First-principles data

Ta3NbC (space group C2/m) | r2SCAN | imaginary dielectric function ε_2 (interband only) at 3 eV 15 | imaginary dielectric function ε_2 (interband only) at 5 eV 13
MgRu2Si (space group Cmcm) | r2SCAN | imaginary dielectric function ε_2 (interband only) at 0.5 eV 46 | imaginary dielectric function ε_2 (interband only) at 0.75 eV 37 | imaginary dielectric function ε_2 (interband only) at 1 eV 23 | imaginary dielectric function ε_2 (interband only) at 1.25 eV 22 | imaginary dielectric function ε_2 (interband only) at 1.5 eV 23 | imaginary dielectric function ε_2 (interband only) at 2 eV 21
NbVNi6 (space group Pmm2) | r2SCAN | imaginary dielectric function ε_2 (interband only) at 0.5 eV 40 | imaginary dielectric function ε_2 (interband only) at 0.75 eV 42 | imaginary dielectric function ε_2 (interband only) at 1 eV 44 | imaginary dielectric function ε_2 (interband only) at 1.25 eV 44 | imaginary dielectric function ε_2 (interband only) at 1.5 eV 40 | imaginary dielectric function ε_2 (interband only) at 2 eV 40
RbPdTe (space group C2/m) | r2SCAN+rVV10 | imaginary dielectric function ε_2 (interband only) at 0.5 eV 2.4 | imaginary dielectric function ε_2 (interband only) at 0.75 eV 3.4 | imaginary dielectric function ε_2 (interband only) at 1 eV 3.1 | imaginary dielectric function ε_2 (interband only) at 1.25 eV 1.8 | imaginary dielectric function ε_2 (interband only) at 1.5 eV 0.99 | imaginary dielectric function ε_2 (interband only) at 2 eV 1.6
Y5CSe4 (space group I4/mmm) | r2SCAN | imaginary dielectric function ε_2 (interband only) at 0.5 eV 27 | imaginary dielectric function ε_2 (interband only) at 0.75 eV 16 | imaginary dielectric function ε_2 (interband only) at 1 eV 8.0 | imaginary dielectric function ε_2 (interband only) at 1.25 eV 3.8 | imaginary dielectric function ε_2 (interband only) at 1.5 eV 2.5 | imaginary dielectric function ε_2 (interband only) at 2 eV 4.0
Hf3Pd3Al2 (space group P6_3/mcm) | r2SCAN | imaginary dielectric function ε_2 (interband only) at 0.5 eV 61 | imaginary dielectric function ε_2 (interband only) at 0.75 eV 40 | imaginary dielectric function ε_2 (interband only) at 1 eV 32 | imaginary dielectric function ε_2 (interband only) at 1.25 eV 30 | imaginary dielectric function ε_2 (interband only) at 1.5 eV 23 | imaginary dielectric function ε_2 (interband only) at 2 eV 23
LaMg9Ag2 (space group I4_1/amd) | r2SCAN | imaginary dielectric function ε_2 (interband only) at 3 eV 10 | imaginary dielectric function ε_2 (interband only) at 5 eV 1.8
Zr3N2 (space group R-3c) | r2SCAN | imaginary dielectric function ε_2 (interband only) at 3 eV 9.7 | imaginary dielectric function ε_2 (interband only) at 5 eV 9.2
Mg3Rh2Ag2 (space group Cmmm) | r2SCAN | imaginary dielectric function ε_2 (interband only) at 3 eV 8.8 | imaginary dielectric function ε_2 (interband only) at 5 eV 3.8
Co2PtSe4 (space group Fd-3m) | r2SCAN | imaginary dielectric function ε_2 (interband only) at 0.5 eV 48 | imaginary dielectric function ε_2 (interband only) at 0.75 eV 26 | imaginary dielectric function ε_2 (interband only) at 1 eV 11 | imaginary dielectric function ε_2 (interband only) at 1.25 eV 19 | imaginary dielectric function ε_2 (interband only) at 1.5 eV 18 | imaginary dielectric function ε_2 (interband only) at 2 eV 19
La3Ni2Ag4 (space group C2/m) | r2SCAN | imaginary dielectric function ε_2 (interband only) at 3 eV 9.4 | imaginary dielectric function ε_2 (interband only) at 5 eV 4.6
CaRu2Ga3 (space group Cmcm) | r2SCAN | imaginary dielectric function ε_2 (interband only) at 0.5 eV 82 | imaginary dielectric function ε_2 (interband only) at 0.75 eV 46 | imaginary dielectric function ε_2 (interband only) at 1 eV 28 | imaginary dielectric function ε_2 (interband only) at 1.25 eV 21 | imaginary dielectric function ε_2 (interband only) at 1.5 eV 18 | imaginary dielectric function ε_2 (interband only) at 2 eV 10